Formula; Symmetry; Theory; Remark; Result
cubic Al3InP4; No. 215; PBE; -; "volume of the conventional unit cell 176.7 Å³; number of formula units Z 1"
Ni2MoO5; P-1; r²SCAN+U; -; "volume of the conventional unit cell 176.8 Å³; number of atoms in the cell 16"
Ca4Al6PoO12; I-43m; r2SCAN; -; volume of the conventional unit cell (46 atoms) 775.6 Å³
rhombohedral Ge17Se2; No. 166; PBEsol; -; "volume of the conventional unit cell (hexagonal axes) 1325 Å³; number of atoms in the cell 57; volume per atom 23.24 Å³"
monoclinic Y4Rh7Ge6; No. 12; r2SCAN; -; "volume of the conventional unit cell 606.2 Å³; number of atoms in the cell 34; volume per atom 17.83 Å³"
alpha-cristobalite GeO2; P41212; BEEF-vdW; -; "volume of the conventional unit cell 185.9 Å³; number of formula units Z 4; volume per atom 15.49 Å³"
marcasite-type ruthenium diphosphide; No. 58; revPBE; -; volume of the conventional unit cell (Z = 2) 89.16 Å³
Cu3Au-type Mn3Ge; -; HSE12s; doubtful; "volume of the conventional unit cell 71.87 Å³; number of atoms in the cell 4; volume per atom 17.97 Å³"
tetragonal Ti3NbMo4; No. 123; r2SCAN; -; "volume of the conventional unit cell 127.9 Å³; number of atoms in the cell 8; volume per atom 15.98 Å³"
trigonal RhCu3Al6; No. 156; r2SCAN; -; "volume of the conventional unit cell (Z = 1) 147.9 Å³; volume per atom 14.79 Å³"
orthorhombic Nb4VRu; No. 65; PBEsol; -; "volume of the conventional unit cell 191.6 Å³; number of formula units Z 2"
rhombohedral CsLaS2; No. 166; PBE; -; volume of the conventional unit cell (hexagonal axes, 12 atoms) 397.3 Å³